{"formula": "Mn3Co", "sg": "Cmcm", "case": "(221) surface", "xc": "DFT-r2SCAN", "surface energy σ [J/m^2]": 1.98}
{"formula": "gallium(III) arsenate (GaAsO4)", "sg": "C2221, orthorhombic", "case": "(110) face, film thickness 10.0 Å", "xc": "DFT (LDA)", "remark": "doubtful: it includes the strain energy of another functional's geometry", "surface energy σ [J/m^2]": 0.57}